Simulation summary

DFT-HSE06 run on K₂LiGaAs₂ (Cmce) finished: unit cell volume (Z = 8) = 1197 Å³
DFT-PBE run on L21 LuAu₂In finished: unit cell volume = 333.1 Å³, number of atoms in the cell = 16, volume per atom = 20.82 Å³
r2SCAN+D3(BJ) run on ZnSe (R-3m) finished: unit cell volume (hexagonal axes) = 297.5 Å³, number of formula units Z = 6, volume per atom = 24.79 Å³
DFT-r2SCAN run on Ca2AgO2Cl (R-3m) finished: unit cell volume (hexagonal axes) = 339.1 Å³, number of atoms in the cell = 18